Computed values

At the r²SCAN level, a neutral Ni monovacancy (v_Ni) in Al2Ni3V in P4/mmm, tetragonal (Wyckoff 1d, x = 0.5, y = 0.5, z = 0.5, nickel-rich growth conditions) shows a formation enthalpy of 1.1 eV.
At the r²SCAN level, a neutral P monovacancy (V_P) in Ni16Mn6P7 in Fm-3m, cubic (lattice site 24d, (x, y, z) = (0, 0.25, 0.25), μ_P at the P-rich limit) shows a formation enthalpy of 3.3 eV.
At the PBEsol level, a neutral Ti monovacancy (V_Ti) in GaZn2Ir4Ti in P4/mmm, tetragonal (pure-element reservoirs, 32-atom supercell) shows a formation enthalpy of 5.2 eV.
According to BEEF-vdW, a neutral Te vacancy (site 2 of 2) in SrPdTe in P-6m2 (36-atom cell, from the pure elements) (remark: doubtful: it includes the strain energy of another functional's geometry) has a formation enthalpy of 2.6 eV.
At the r²SCAN+rVV10 level, a neutral Te monovacancy (V_Te) in BiSr4LiNaAsTe2 in Pmmn, orthorhombic (Te-rich regime) shows a formation enthalpy of 4.6 eV.
According to HSE06, a neutral Al-on-Ge antisite defect (Al_Ge) in Al2LaBaGe2 in P-3m1, trigonal (pure-element reservoirs, 54-atom supercell) (remark: doubtful: it includes the strain energy of another functional's geometry) has a formation enthalpy of 0.6 eV.
According to BEEF-vdW, a neutral Se monovacancy (V_Se) (site 1 of 3) in Sb2SSeTe in P1, triclinic (pure-element reservoirs, 30-atom supercell) (remark: doubtful: it includes the strain energy of another functional's geometry) has a formation enthalpy of 1.0 eV.
According to r²SCAN, a neutral Sn vacancy in orthorhombic SrSnO3 in Pnma (Sn-rich) has a formation enthalpy of 10.8 eV.
At the MACE-MPA-0 (machine-learned potential) level, a neutral In-on-Zn antisite defect (In_Zn) in InZn3Ag3 in P63/m, hexagonal (pure-element reservoirs, 28-atom supercell) shows a formation enthalpy of 0.3 eV.
At the HSE06 level, a neutral Y monovacancy (V_Y) in Zn3PdY3Si2 in P31m, trigonal (pure-element reservoirs, 27-atom supercell) (remark: doubtful: it includes the strain energy of another functional's geometry) shows a formation enthalpy of 4.0 eV.
According to r²SCAN, a neutral Cu monovacancy (V_Cu) in CuInO5P in Pnma, orthorhombic (Cu-rich regime) has a formation enthalpy of 3.1 eV.
According to r²SCAN, a neutral S monovacancy (V_S) in Sc4ZnN2S in P-6m2, hexagonal (S-rich regime) has a formation enthalpy of 4.2 eV.
At the r²SCAN level, a neutral P vacancy in EuPdP in P63/mmc (P-rich) shows a formation enthalpy of 3.1 eV.
According to r²SCAN+U, a neutral vanadium monovacancy (v_V) in VSnO4 in Cmmm, orthorhombic (V-rich regime) has a formation enthalpy of 8.4 eV.
At the r²SCAN+D4 level, a neutral Se monovacancy (V_Se) (site 1 of 3) in Zn2Cd5S4Se3 in R3m, rhombohedral (pure-element reservoirs, 42-atom supercell) shows a formation enthalpy of 2.6 eV.
At the r²SCAN level, a neutral Nb monovacancy (V_Nb) in Nb3B3C in Cmcm, orthorhombic (Wyckoff position 4c at (0, 0.05, 0.25), Nb-rich limit) shows a formation enthalpy of 3.3 eV.
At the HSE06+D3(BJ) level, a neutral Se monovacancy (V_Se) (site 2 of 3) in ordered Hf0.5Ti0.5Se1.5Te0.5 in Pm, monoclinic (pure-element reservoirs, 24-atom supercell) (remark: doubtful: it includes the strain energy of another functional's geometry) shows a formation enthalpy of 3.6 eV.
According to BEEF-vdW, a neutral As monovacancy (V_As) (site 1 of 2) in Al2GaN2As in P3m1, trigonal (pure-element reservoirs, 48-atom supercell) (remark: doubtful: it includes the strain energy of another functional's geometry) has a formation enthalpy of -1.5 eV.
At the r²SCAN level, a neutral Se vacancy (site 1 of 2) in Hg4SSe2Te in P1 (32-atom cell, from the pure elements) shows a formation enthalpy of 1.2 eV.
At the PBEsol level, a neutral Si monovacancy (V_Si) (8-fold site) in Pt4ScCa2Si3 in C222, orthorhombic (pure-element reservoirs, 30-atom supercell) shows a formation enthalpy of 2.3 eV.
At the HSE06+D3 level, a neutral S monovacancy (V_S) in SnCaS2 in P21/m, monoclinic (S-rich regime) shows a formation enthalpy of 2.7 eV.
At the r²SCAN level, a neutral Ti monovacancy (V_Ti) in Ru7TiO16 in Immm, orthorhombic (Ti-rich regime) shows a formation enthalpy of 9.2 eV.
At the r²SCAN+D3(BJ) level, a neutral Cu-on-Sn antisite defect (Cu_Sn) in SnCuPd2 in P4/mmm, tetragonal (pure-element reservoirs, 32-atom supercell) shows a formation enthalpy of 0.6 eV.
At the PBEsol level, a neutral Sn monovacancy (V_Sn) in Sn2InMg7 in I4/mmm, tetragonal (pure-element reservoirs, 30-atom supercell) shows a formation enthalpy of 1.8 eV.
According to mBEEF, a neutral Te monovacancy (V_Te) (site 4 of 5) in ordered Cd0.2Hg0.6Zn0.2Te in Cm, monoclinic (pure-element reservoirs, 30-atom supercell) (remark: doubtful: it includes the strain energy of another functional's geometry) has a formation enthalpy of 2.7 eV.
At the BEEF-vdW level, neutral interstitial H (H_i) in Zn6Pt3Ba2 in P31m, trigonal (pure-element reservoirs, 33-atom supercell) (remark: doubtful: it includes the strain energy of another functional's geometry) shows a formation enthalpy of 0.2 eV.
According to r²SCAN, a neutral Al monovacancy (V_Al) in Al2GaN3 in Cm, monoclinic (Al-rich regime) has a formation enthalpy of 9.5 eV.
At the PBEsol level, a neutral Sn monovacancy (V_Sn) in SnGe11 in R3, rhombohedral (supercell of 48 atoms, under tin-rich conditions) shows a formation enthalpy of 2.1 eV.
According to r²SCAN, a neutral Sn-on-Te antisite in SnGeSeTe in Pm (32-atom cell, from the pure elements) (remark: doubtful: it includes the strain energy of another functional's geometry) has a formation enthalpy of 1.3 eV.
According to r²SCAN+D3(BJ), a neutral Te interstitial in Mo3S3Se2Te in P3m1 (36-atom cell, from the pure elements) has a formation enthalpy of 2.9 eV.
According to PET-OMat-S (machine-learned potential), a neutral Se self-interstitial (Se_i) in ReZrSe4 in P-1, triclinic (pure-element reservoirs, 36-atom supercell) (remark: doubtful: it includes the strain energy of another functional's geometry) has a formation enthalpy of 1.9 eV.
According to r²SCAN, a neutral U monovacancy (V_U) in UCoS3 in Pnma, orthorhombic (U-rich regime) has a formation enthalpy of 6.6 eV.